r2SCAN predicts that Hf3Ni2Si3 in Cmcm has a unit cell volume (32 atoms) of 480.6 Å³ and a volume per atom of 15.02 Å³.